DFT results

a Cs<sub>2</sub>PdBi<sub>2</sub>(130) slab in Cmcm, No. 63 (outermost layer Cs, subsurface half a plane of Bi and Cs) was studied in r²SCAN+rVV10, where its change in distance of the outermost Cs atoms from the slab midplane on relaxation equals 0.29 Å.
Within r²SCAN+rVV10, a PbS<sub>3</sub>(102) slab in P2<sub>1</sub>/m, No. 11 (outermost layer Pb (out of PbS), subsurface S (out of PbS) and S) is found to have a change in distance of the outermost Pb atoms from the slab midplane on relaxation of -0.05 Å.